Task: estimate the HSE06 result for Tl2Sn3O7 [P-1].
Answer: computed least direct gap 3.00 eV and computed band gap with spin-orbit coupling 2.83 eV